Simulation summary

Compound & Space group & Case & Method & Remark & Result \\
\hline
film of Ba(110) on SiC(110) (zinc blende structure) & - & - & r²SCAN+rVV10 & this method failed its lab check & interfacial work of separation 2.03 J/m^2; work of adhesion W_ad (at most 2γ_metal) 0.80 J/m^2; Young's contact angle 0 ° \\
Hg₂SnSiP₄ & I4̄ & - & Boltzmann equation in r²SCAN & - & fraction of the phonon thermal conductivity carried by interband tunneling at room temperature (r2SCAN BTE) 2.98 %; lattice thermal conductivity anisotropy ratio κ_max/κ_min at room temperature (BTE, r2SCAN) 1.17; lattice contribution to the thermal conductivity along the least conducting axis at room temperature, calculated by solving the BTE with the r²SCAN functional 1.70 W/m·K; mean phonon Γ/ω at room temperature (r2SCAN BTE) 1.42 %; directionally averaged lattice thermal conductivity κ_L at room temperature from the r2SCAN phonon BTE 1.89 W/m·K; direction-averaged κ_L (r2SCAN, 300 K, 20 nm grains) 0.67 W/m·K \\
ZrTiNb2N2 & Pm & on the lattice of ZrTiMo2N2 & AM05 & - & calculated E_gap 0.00 eV \\
Y₄Si₂O₇S₃ & I4₁/amd & P incorporated on the Si sublattice (P_Si), at the defect's most favorable μ limit & r²SCAN with HSE06 band edges & - & E_form (E_F at midgap) 1.02 eV \\